{"formula": "Tm2NbCo2", "sg": "Immm", "xc": "r²SCAN", "weight gain in the first step of aluminum uptake [%]": 6.1}